r²SCAN run on Ti₃Ge₃Sb₂As (P4/nmm) finished: bulk modulus = 113 GPa
PBEsol run on RhCo2Ir2Al5 (P4/mmm), on the lattice of RhCo2Ni2Al5 finished: bulk modulus = 275 GPa
r²SCAN run on TiRh₄Zn₂Si (P4/mmm) finished: bulk modulus = 223 GPa
r2SCAN+U run on tetragonal spinel Mn₂FeO₄ finished: bulk modulus = 149 GPa